Simulation summary

Calculations on titanium iridium oxide (TiIrO₃) in R3 with PET-OMat-S (machine-learned potential) yield a cell volume V (hexagonal axes, 30 atoms) of 329.5 Å³.